[revPBE] hexagonal NiPd (P-6m2): net magnetic moment = 1.06 μB/formula unit
[r²SCAN+rVV10] cubic Cs2PoTeO6 (Fm-3m): magnetic moment = 0.00 μB per formula unit
[r2SCAN meta-GGA] Zr5AlSn2 (I4/mcm) (remark: the magnetic order is undecided): net moment = 0.46 μB/formula unit
[rev-vdW-DF2] trigonal Mn2PBr (P3m1): magnetic moment per formula unit = 0.18 μB
[r²SCAN+rVV10] monoclinic MnTaSe4 (C2/m): magnetic moment = 3.89 μB per formula unit
[r²SCAN+rVV10] cubic K2LiGdH6 (Fm-3m): net magnetic moment = 0.00 μB per formula unit
[r2SCAN meta-GGA] trigonal NbV3Sn2C2 (P3m1): net moment = 0.00 μB per formula unit
[r2SCAN meta-GGA] orthorhombic Hf3AuGa (Pmn21): magnetic moment = 0.18 μB/formula unit
[r²SCAN+rVV10] TaOF3 (Cmcm): total magnetic moment per formula unit = 0.00 μB
[DFT (PBEsol)] La4TiAsTe2 (P2/m) (remark: another spin order may be lower): magnetic moment = 3.04 μB per formula unit
[r2SCAN meta-GGA] tetragonal Y3Tl2 (P4/mbm): magnetic moment per formula unit = 0.00 μB
[r²SCAN+SOC] CoPt4 (I4/m): total magnetic moment = 3.27 μB/formula unit
[r2SCAN meta-GGA] orthorhombic KNi12Be8CdAs4 (Pmmm): total magnetic moment = 0.00 μB/formula unit
[r2SCAN meta-GGA] orthorhombic ZrTcN3 (Cmcm): magnetic moment = 0.00 μB per formula unit
[DFT (PBE)] tetragonal V6Rh7Al16 (I4/mmm) (remark: another spin order may be lower): magnetic moment = 2.67 μB/formula unit
[r2SCAN meta-GGA] Li2V8O5N5 (P-6m2) (remark: the magnetic order is undecided): net magnetic moment = 0.00 μB/formula unit